Calculated properties

When tetragonal magnesium orthostannate [I-42d] is calculated with r2SCAN, the unit cell volume is 369.6 Å³, the number of atoms in the cell is 28 and the volume per atom is 13.20 Å³.
We ran PET-OMat-S (machine-learned potential) on rhombohedral Au3Ca2P [R-3m] and found that its unit cell volume (hexagonal axes, 18 atoms) is 372.8 Å³.
When triclinic C5Mo4Ta2 [P1] is calculated with r2SCAN, the unit cell volume (11 atoms) is 127.3 Å³ and the volume per atom is 11.57 Å³.
We ran SevenNet-l3i5 (machine-learned potential) on trigonal N2TiW [P-3m1] and found that its unit cell volume (Z = 1) is 40.50 Å³.
When cubic InW3 [Pm-3n] is calculated with MACE-MPA-0 (machine-learned potential), the unit cell volume is 134.2 Å³ and the number of formula units Z is 2.
We ran MS0 on trigonal Fe2LaMgSb2 [P-3m1] (remark: doubtful) and found that its unit cell volume is 125.4 Å³ and its number of formula units Z is 1.
When orthorhombic Si4SrY3 [Cmcm] is calculated with r2SCAN+rVV10, the unit cell volume (32 atoms) is 729.9 Å³.
We ran MACE-MPA-0 (machine-learned potential) on monoclinic Al3AsInP3 [Pm] and found that its unit cell volume (8 atoms) is 181.9 Å³.
When Mn3Zn3C [Pbcm] is calculated with PBEsol, the unit cell volume is 310.0 Å³, the number of atoms in the cell is 28 and the volume per atom is 11.07 Å³.
We ran r2SCAN+D3(BJ) on monoclinic carbon disulfide [C2/c] and found that its unit cell volume is 317.6 Å³ and its number of atoms in the cell is 12.
We ran r2SCAN on hexagonal GeHf3N2 [P63/mmc] and found that its unit cell volume is 166.9 Å³, its number of atoms in the cell is 12 and its volume per atom is 13.91 Å³.
We ran r2SCAN+rVV10 on cubic Ba3PbSe4 [Pm-3m] and found that its unit cell volume is 274.7 Å³ and its number of atoms in the cell is 8.